Calculated properties

Compound; Space group; Theory; Remark; Ratio of bulk to shear moduli (K/G); Longitudinal sound velocity [km s⁻¹]; Shear wave velocity [km s⁻¹]; Debye velocity [km s⁻¹]; θ_D [K]; Minimum lattice thermal conductivity [W/(m K)]
Ag2V3TeS6; Pm, No. 6; DFT (r2SCAN); metallic, and in good metals electrons carry most of the heat; 1.61; 4.78; 2.79; 3.09; 351; 0.84
MgZnSe2; I-42d; r2SCAN+rVV10; -; 2.67; 4.55; 2.27; 2.55; 262; 0.60
CaAgAl3; Cmcm, No. 63; DFT (r2SCAN); metallic, and in good metals electrons carry most of the heat; 2.10; 5.53; 2.98; 3.33; 363; 0.86
CoTi4(PO4)6; R-3, No. 148; r2SCAN+U; -; 2.05; 7.94; 4.32; 4.82; 618; 1.7